DFT results

formula & space group & theory & result \\
\hline
Sc2MnGe2 & C2/m & DFT-r2SCAN & C44 67.6 GPa; C55 64.2 GPa; C66 76.5 GPa; C15 -3.3 GPa; C25 -0.7 GPa; C35 4.9 GPa \\
orthorhombic ZnAlCrO4 & Imma & r2SCAN+U & C11 344 GPa; C12 106 GPa; C13 153 GPa; C22 333 GPa; C23 171 GPa; C33 307 GPa \\
Y5Zr4Co4 & I4/m & DFT-r2SCAN & C16 -5.0 GPa \\
monoclinic La3B2N5 & P21/c & DFT-r2SCAN & C46 0.1 GPa \\
monoclinic Ba2MgIn2 & C2/m & DFT-r2SCAN & C44 16.6 GPa; C55 10.0 GPa; C66 15.3 GPa; C15 0.7 GPa; C25 -2.3 GPa; C35 6.6 GPa \\
triclinic C10H6BrNO2 & P-1 & r2SCAN+rVV10 & C44 12.4 GPa; C55 4.2 GPa; C66 5.9 GPa; C14 2.1 GPa; C15 -0.1 GPa; C16 0.8 GPa \\
tetragonal CdBeTe2 & P-4m2 & r2SCAN+rVV10 & C11 83.9 GPa; C12 23.3 GPa; C13 40.8 GPa; C33 79.0 GPa; C44 27.8 GPa; C66 14.6 GPa \\
monoclinic ZnIn2Ga6 & P2/m & DFT-r2SCAN & C44 17.4 GPa; C55 13.3 GPa; C66 5.2 GPa; C15 3.5 GPa; C25 -1.7 GPa; C35 3.4 GPa \\
Pb2(SeO4)F2 & C2/c & DFT-r2SCAN & C46 4.6 GPa \\
orthorhombic ordered Mg0.2Zn0.8 & Cmcm & DFT-r2SCAN & C11 145 GPa; C12 41.1 GPa; C13 44.3 GPa; C22 154 GPa; C23 51.9 GPa; C33 86.9 GPa \\
hexagonal Gd3MnAlS7 & P63 & DFT-r2SCAN & C11 112 GPa; C12 34.1 GPa; C13 45.2 GPa; C33 94.3 GPa; C44 41.3 GPa \\
triclinic ZnC8O4F4·4H2O & P-1 & r2SCAN+rVV10 & C45 3.1 GPa; C46 -2.2 GPa; C56 -6.8 GPa \\
NbMnCoGa & I-4m2 & DFT-r2SCAN & C11 272 GPa; C12 51.2 GPa; C13 109 GPa; C33 239 GPa; C44 100 GPa; C66 35.6 GPa \\
NbVO4 & P2/c & r2SCAN+U & C44 78.9 GPa; C55 112 GPa; C66 66.9 GPa; C15 -2.0 GPa; C25 -13.9 GPa; C35 -37.3 GPa \\
triclinic C27H29NO6S & P1 & r2SCAN+rVV10 & C44 5.4 GPa; C55 6.1 GPa; C66 4.9 GPa; C14 0.6 GPa; C15 -0.9 GPa; C16 0.9 GPa \\
orthorhombic HfZr2Rh3 & Immm & DFT-r2SCAN & C44 85.6 GPa; C55 42.6 GPa; C66 82.2 GPa \\
Zr6RhGa2 & P-62m & DFT-r2SCAN & C11 188 GPa; C12 79.8 GPa; C13 80.3 GPa; C33 175 GPa; C44 57.6 GPa \\
trigonal Ni15Ti4O24 & P-3m1 & r2SCAN+U & C11 304 GPa; C12 141 GPa; C13 139 GPa; C33 299 GPa; C44 80.5 GPa; C14 -3.9 GPa \\
tetragonal Cd2OS & I-42d & DFT-r2SCAN & C11 92.0 GPa; C12 76.0 GPa; C13 76.5 GPa; C33 92.0 GPa; C44 29.4 GPa; C66 21.9 GPa \\
monoclinic KInP2S7 & C2 & DFT-r2SCAN & C44 4.3 GPa; C55 2.5 GPa; C66 15.2 GPa; C15 3.7 GPa; C25 -0.9 GPa; C35 1.4 GPa \\
hexagonal La3CuAg2In3 & P-62m & DFT-r2SCAN & C11 95.2 GPa; C12 41.3 GPa; C13 54.5 GPa; C33 90.4 GPa; C44 37.7 GPa \\
cubic TiZn2 & Fd-3m & DFT-r2SCAN & C11 219 GPa; C12 68.6 GPa; C44 81.5 GPa \\
rhombohedral Rb2Nb6VCl18 & R-3 & r2SCAN+U & C11 50.9 GPa; C12 13.7 GPa; C13 17.9 GPa; C33 64.5 GPa; C44 21.5 GPa; C14 -3.2 GPa \\
trigonal Na3ReO5 & P3121 & DFT-r2SCAN & C11 87.1 GPa; C12 35.2 GPa; C13 33.4 GPa; C33 76.5 GPa; C44 22.2 GPa; C14 4.1 GPa \\
tetragonal Sn4SbSe3 & I4/mmm & r2SCAN+rVV10 & C11 118 GPa; C12 39.1 GPa; C13 14.6 GPa; C33 127 GPa; C44 14.9 GPa; C66 14.6 GPa \\
orthorhombic Y3RuO7 & C2221 & DFT-r2SCAN & C44 99.4 GPa; C55 90.2 GPa; C66 85.1 GPa \\
clinopyroxene zinc metasilicate & - & DFT-r2SCAN & C44 67.9 GPa; C55 51.1 GPa; C66 48.9 GPa; C15 31.4 GPa; C25 26.3 GPa; C35 22.2 GPa \\
monoclinic Sc3ZrSn & P21/m & DFT-r2SCAN & C44 47.6 GPa; C55 38.5 GPa; C66 46.2 GPa; C15 -8.1 GPa; C25 6.7 GPa; C35 0.5 GPa \\
monoclinic Ba2PtAg & P21/m & DFT-r2SCAN & C44 18.0 GPa; C55 14.0 GPa; C66 19.3 GPa; C15 -0.8 GPa; C25 -1.3 GPa; C35 -1.5 GPa \\
orthorhombic Ba4IrGa3 & Pmm2 & DFT-r2SCAN & C44 12.8 GPa; C55 6.2 GPa; C66 17.0 GPa \\
monoclinic Y2FeSn2 & C2/m & DFT-r2SCAN & C11 126 GPa; C12 50.6 GPa; C13 33.5 GPa; C22 132 GPa; C23 56.8 GPa; C33 138 GPa \\
rhombohedral CdIn4P4Se & R3m & r2SCAN+rVV10 and r2SCAN & C11 113 GPa; C12 46.8 GPa; C13 40.5 GPa; C33 123 GPa; C44 24.2 GPa; C14 -9.7 GPa \\